r²SCAN+rVV10 predicts that trigonal PaInLiBr₆ (P-31c) has an effective mass of electrons in the (001) plane of 21 m₀ and a me*[001] of 42 m₀. DFT-r2SCAN predicts that orthorhombic aluminum niobate (AlNbO₄) (Pnc2) has a me*[001] of 3.1 m₀, a conduction-band effective mass along b of 5.8 m₀ and an electron effective mass me* along the a direction of 14 m₀. r²SCAN+rVV10 predicts that triclinic C₃₀H₁₄F₁₀ (P-1) has an effective electron mass at 10° to the [11−1] direction of 0.24 m₀, an electron effective mass at 12° from the b axis of 3.9 m₀ and an electron effective mass at 22° from the a axis of 6.7 m₀. DFT-r2SCAN predicts that orthorhombic AgTeO₄ (Cccm) has a me*[001] of 0.67 m₀, a conduction-band effective mass along b of 5.4 m₀ and an electron effective mass me* along the a direction of 5.8 m₀. r²SCAN+U predicts that Ni2VO3(PO4) (Cm) has an electron effective mass at 15° from the a axis of 5.6 m₀, a conduction-band effective mass along b of 6.3 m₀ and an electron effective mass at 15° from the normal to the ab plane of 9.9 m₀. r²SCAN+rVV10 gives triclinic C₁₈H₁₂N₄ (P-1) an effective electron mass at 16° to the [1−1−1] direction of 0.83 m₀, an effective electron mass at 7° to the [110] direction of 6.4 m₀ and an effective electron mass at 18° to the [101] direction of 13 m₀. r²SCAN+U predicts that rhombohedral FeCu₃Li₄O₈ (R-3m) has an effective mass of electrons in the (001) plane of 1.0 m₀. r²SCAN+rVV10 predicts that triclinic C₁₆H₁₃N₃O₂ (P-1) has an effective electron mass at 4° to the c direction of 6.4 m₀ and an electron effective mass at 10° from the a axis of 34 m₀. r²SCAN+rVV10 predicts that monoclinic Np₂LiRb₂S₆ (C2/m) has a conduction-band effective mass along b of 1.8 m₀ and an electron effective mass me* along the a direction of 5.8 m₀. DFT-r2SCAN predicts that triclinic Bi₂O₉Se₂ (P-1) has an electron effective mass at 2° from the normal to the bc plane of 0.76 m₀, an effective electron mass at 16° to the [01−1] direction of 11 m₀ and an effective electron mass at 3° to the [011] direction of 35 m₀. DFT-r2SCAN gives Ce2PH2I (P-3m1) an effective mass of electrons in the (001) plane of 0.98 m₀ and a me*[001] of 0.47 m₀. DFT-r2SCAN predicts that monoclinic Mg₂Te₂O₇ (Cm) has an electron effective mass at 2° from the normal to the ab plane of 0.85 m₀, a conduction-band effective mass along b of 1.7 m₀ and an electron effective mass at 2° from the a axis of 1.9 m₀.